* Hf2ZnGa (space group Fm-3m): vdW-DF3-opt2 unit cell volume 282.6 Å³, number of atoms in the cell 16